Computed values

With r²SCAN+rVV10, we obtain for a-In₀.₁₅As₀.₄₅Se₀.₄ (remark: a learned potential made the glass) a vibrational entropy (300 K) of 4.92 k_B per atom and a zero-point energy (ZPE) of 25.8 meV per atom. With PBEsol+DMFT, we obtain for Cr₃S₂ [I4/mmm] a Sommerfeld parameter γ of 24.135 mJ/(mol K²).